First-principles data

Calculations on Rb2MoF6 [P-3m1] with r2SCAN+U yield a cell volume of 149.6 Å³ and a number of atoms in the cell of 9. With SevenNet-l3i5 (machine-learned potential), we obtain for Nb2Ni [P4/nmm] a volume of the unit cell of 96.43 Å³ and a number of atoms in the cell of 6.